At the rev-vdW-DF2 level, rhombohedral CaSn2N2 in R-3m shows a cell volume (hexagonal axes) of 274.8 Å³, a number of formula units Z of 3 and a volume per atom of 18.32 Å³.
According to MACE-MPA-0 (machine-learned potential), orthorhombic Lu2CoRu5B4 in Cmmm has a cell volume of 306.3 Å³ and a number of atoms in the cell of 24.
At the DFT (PBEsol) level, tetragonal Ti4RuPt in P4/mmm shows a cell volume (6 atoms) of 90.42 Å³ and a volume per atom of 15.07 Å³.
At the PET-OMAD-S (machine-learned potential) level, monoclinic YInGaAlP4 in Pm shows a cell volume (Z = 1) of 190.7 Å³.
According to DFT (PBEsol), hexagonal Pt6Ga5Sn in P-62m has a cell volume (Z = 1) of 206.4 Å³.
According to r2SCAN meta-GGA, orthorhombic Pd8Zn2In in Immm has a cell volume (Z = 2) of 340.3 Å³ and a volume per atom of 15.47 Å³.
According to PET-MAD-S 1.6 (machine-learned potential), NaInF4 in R-3m has a cell volume (hexagonal axes) of 228.4 Å³ and a number of atoms in the cell of 18.
At the MS2 level, alpha-Ta2C shows a cell volume of 40.80 Å³ and a number of formula units Z of 1.
According to r2SCAN+rVV10, monoclinic Sn5Se7 in C2/m has a cell volume (24 atoms) of 641.5 Å³ and a volume per atom of 26.73 Å³.
According to DFT (PBE), MnFePtNi9 in P4mm has a cell volume (Z = 1) of 139.2 Å³ and a volume per atom of 11.60 Å³.
According to r2SCAN+rVV10, orthorhombic TlPb2InS4 in Cmmm has a cell volume of 401.8 Å³, a number of atoms in the cell of 16 and a volume per atom of 25.11 Å³.
At the DFT (PBEsol) level, cubic Sc4MgZnS8 in F-43m shows a cell volume of 1155 Å³, a number of formula units Z of 4 and a volume per atom of 20.63 Å³.
According to r2SCAN meta-GGA, monoclinic La3Th5P8 in C2/m has a cell volume of 836.5 Å³ and a number of atoms in the cell of 32.
At the r2SCAN meta-GGA level, hexagonal Y6Ge17 in P-62m shows a cell volume of 516.1 Å³ and a number of formula units Z of 1.
At the DFT (PBEsol) level, tetragonal PbGeAs2 in P-4m2 shows a cell volume of 115.7 Å³, a number of atoms in the cell of 4 and a volume per atom of 28.94 Å³.
According to r2SCAN meta-GGA, Y(OH)S in Pnma has a cell volume of 221.8 Å³, a number of atoms in the cell of 16 and a volume per atom of 13.86 Å³.
At the AM05 level, rock-salt TiC in Fm-3m shows a cell volume (8 atoms) of 78.91 Å³ and a volume per atom of 9.864 Å³.
At the r2SCAN+rVV10 level, orthorhombic Rb3Na2I5 in Immm shows a cell volume (20 atoms) of 804.3 Å³.
According to r2SCAN meta-GGA, orthorhombic AlPO4 in Cmcm has a cell volume of 231.8 Å³ and a number of atoms in the cell of 24.
At the DFT (PBE) level, fcc Ti shows a cell volume (4 atoms) of 69.11 Å³.
According to DFT (PBEsol), monoclinic FeIrZn4 in C2/m has a cell volume of 156.5 Å³ and a number of formula units Z of 2.
According to rVV10, monoclinic CuSF in C2/m has a cell volume (Z = 4) of 185.0 Å³ and a volume per atom of 15.41 Å³.
According to r2SCAN meta-GGA, monoclinic Y4SnBiS2 in P2/m has a cell volume (8 atoms) of 207.8 Å³.
At the r2SCAN meta-GGA level, tetragonal MoMn3Pd12 in P4/mmm shows a cell volume (Z = 1) of 238.5 Å³ and a volume per atom of 14.91 Å³.